Compound & Space group & Functional & Unit cell volume (Z = 4) [Å³] \\
\hline
HfMnRhGe & F-43m & revPBE0 & 233.1 \\